Simulation summary

r²SCAN shifted to the HSE06 gap gives Ir₂O₆Sr [P3̄1m] a theoretical blueshift of the absorption onset from the bandgap of 0.02 eV, an optical absorption edge at 10 μm⁻¹ (direct transitions only) of 1.37 eV, an optical absorption coefficient for vertical transitions at a wavelength of 589 nm of 48 per μm and an ideal solar cell efficiency for a 0.5 μm thick absorber with direct absorption only of 32.8 %.